Compound	Space group	Theory	Bulk modulus K [GPa]
BaSrRh₂Si₂	P4mm	r2SCAN+rVV10	39